We ran r²SCAN on V2Ni9Ge in P4/mmm and found that its 3d-projected local density of states at the Fermi level per eV per vanadium atom is 1.92, its 3d-projected local density of states at the Fermi level per eV per nickel atom is 0.53, its 4s-projected local density of states at the Fermi level per eV per germanium atom is 0.013 and its 4p-projected local density of states at the Fermi level per eV per germanium atom is 0.44.
When Mg4Ca3 in I4/mmm, No. 139 is calculated with r²SCAN, the 3d-projected local density of states at the Fermi level per eV per calcium atom is 0.61.
We ran r²SCAN on FeSc3B7 in Cmcm, No. 63 and found that its 3d-projected local density of states at the Fermi level per eV per scandium atom is 0.48, its 3d-projected local density of states at the Fermi level per eV per iron atom is 0.61 and its 2p-projected local density of states at the Fermi level per eV per boron atom is 0.069.
We ran r²SCAN on SnHgCu2S4 in I-42m, No. 121 and found that its 3d-projected local density of states at the Fermi level per eV per copper atom is 0.006, its 5d-projected local density of states at the Fermi level per eV per mercury atom is 0.00, its 5s-projected local density of states at the Fermi level per eV per tin atom is 0.00, its 5p-projected local density of states at the Fermi level per eV per tin atom is 0.00 and its 3p-projected local density of states at the Fermi level per eV per sulfur atom is 0.003.